{"compound": "Mg2FeH6", "space_group": "Fm-3m", "method": "DFT (PBEsol)", "Poisson's ratio from the Hill-averaged bulk and shear moduli": 0.194, "longitudinal wave velocity of the polycrystalline aggregate [km/s]": 7.710, "isotropic aggregate V_S [km/s]": 4.753, "Debye temperature Θ_D from the average sound velocity [K]": 813.5}
{"compound": "GeS3Sn", "space_group": "P21/c, monoclinic", "system": "S_Ge", "method": "r2SCAN+rVV10 with HSE06 band edges", "(0/2+) defect level above the top of the valence band [eV]": 0.58, "(0/2+) defect level below the bottom of the conduction band [eV]": 1.59, "(−/0) defect level above the top of the valence band [eV]": 0.67, "(−/0) defect level below the bottom of the conduction band [eV]": 1.50, "(2−/−) defect level above the top of the valence band [eV]": 0.83, "(2−/−) defect level below the bottom of the conduction band [eV]": 1.33}
{"compound": "WCo2Ni", "space_group": "I4/mmm", "method": "DFT (r2SCAN)", "rigidity modulus [GPa]": 122, "Young's modulus (Y) [GPa]": 308, "lateral contraction ratio ν": 0.26, "crystallographic density D_x [g/cm^3]": 12.8, "bulk modulus under hydrostatic loading [GPa]": 215, "universal anisotropy index A^U": 1.2}
{"compound": "Ga5In2Mg4", "space_group": "P2/m, monoclinic", "method": "DFT (r2SCAN)", "worst-axis ρ_0λ [×10⁻¹⁶ Ω m²]": 13.5}
{"compound": "Bi2Hf2Ni4Sb2Zr", "space_group": "I-42m, tetragonal", "method": "DFT (r2SCAN)", "avg. Bader charge (Hf) [e]": 1.58, "avg. Bader charge (Zr) [e]": 1.56, "avg. Bader charge (Ni) [e]": -0.75, "avg. Bader charge (Bi) [e]": -0.35, "avg. Bader charge (Sb) [e]": -0.51}
{"compound": "Ga2SiSe", "space_group": "I-42d", "method": "DFT (r2SCAN)", "remark": "signs depend on the cell's orientation", "ionic contribution to the Pockels coefficient r63 [pm/V]": 0.06, "ionic contribution to the Pockels coefficient r41 [pm/V]": -0.21}
{"compound": "CuFe2O4", "space_group": "P4122, tetragonal", "method": "r2SCAN+U", "local magnetic moment on Cu [μB]": 0.68}
{"compound": "GaNiSc2", "space_group": "P4/mmm, tetragonal", "method": "DFT (r2SCAN)", "volume per atom [A^3/atom]": 17}
{"compound": "BaFe(SeO4)2", "space_group": "P-1", "method": "r2SCAN+U", "rms displacement of Se along the a axis at 298 K [Å]": 0.080, "root-mean-square displacement of selenium atoms along b at 298 K [Å]": 0.083, "rms vibrational amplitude of selenium in the c direction at 298 K [Å]": 0.093, "rms displacement of O along the a axis at 298 K [Å]": 0.107, "root-mean-square displacement of oxygen atoms along b at 298 K [Å]": 0.110, "rms vibrational amplitude of oxygen in the c direction at 298 K [Å]": 0.122}
{"compound": "LiCmMo2O8", "space_group": "I-4, tetragonal", "method": "DFT (r2SCAN)", "Cm 6d PDOS per atom integrated over occupied states": 1.1, "occupied Cm 6d band center relative to the VBM [eV]": -3.61, "Cm 5f PDOS per atom integrated over occupied states": 7.1, "occupied Cm 5f band center relative to the VBM [eV]": -0.57, "electron occupation of the 4d subshell per molybdenum atom": 3.4, "centroid of the occupied Mo 4d PDOS (E_VBM = 0) [eV]": -4.42}
{"compound": "Cu2PS3", "space_group": "Imm2", "method": "DFT (r2SCAN)", "interband contribution to ε_2 at 3 eV": 7.5, "interband contribution to ε_2 at 5 eV": 5.0}
{"compound": "Ca6FGe2N", "space_group": "Fm-3m, cubic", "system": "CB electrons", "method": "r2SCAN+SOC", "remark": "The undoped crystal's own electrons and holes change the coefficient by 10 μV/K or more up to 10¹⁸ per cm³ at 600 K and up to 10¹⁹ at 900 K, and the second set's often at heavier doping and lower temperature too. Those values hang on the gap, and on giving electrons and holes the same relaxation time. r2SCAN usually makes a gap too narrow. HSE06 gives these bands a gap of 0.66 eV", "Seebeck coefficient (1e+18 cm⁻³ doping, 600 K) [μV K⁻¹]": -335, "Seebeck coefficient (1e+19 cm⁻³ doping, 600 K) [μV K⁻¹]": -269, "Seebeck coefficient (1e+20 cm⁻³ doping, 600 K) [μV K⁻¹]": -116, "Seebeck coefficient (1e+21 cm⁻³ doping, 600 K) [μV K⁻¹]": -40}
{"compound": "O8SnTi3", "space_group": "Immm, orthorhombic", "method": "r2SCAN+rVV10", "rigidity modulus [GPa]": 110, "Young's modulus (Y) [GPa]": 284}
{"compound": "C13H13CuKN2O3S", "space_group": "P-1", "method": "r2SCAN+rVV10", "second-order elastic constant C45 [GPa]": -2.0, "second-order elastic constant C46 [GPa]": 0.0, "second-order elastic constant C56 [GPa]": 0.4}
{"compound": "Pd8Ga", "space_group": "I4/mmm", "method": "DFT (r2SCAN)", "average Bader volume of Pd [Å3]": 15.2, "average Bader volume of Ga [Å3]": 11.6}
{"compound": "kesterite Ag2GeS4Zn", "space_group": "I-4, tetragonal", "system": "at T = 300 K", "method": "DFT (r2SCAN)", "a-axis lattice thermal conductivity of a single 100 nm grain [W/m-K]": 0.68, "lattice thermal conductivity along the b axis within a single 100 nm grain [W/m-K]": 0.68, "intragranular κ_lat along the c axis (grain size 100 nm) [W/m-K]": 0.56}